| Crystal | Space group | Method | Magnetic moment [μB/formula unit] |
|---|---|---|---|
| monoclinic YO(OH) | - | r2SCAN+D4 | 0.00 |
| BaCaZrF8 | C2/c | hybrid DFT (HSE06) | 0.00 |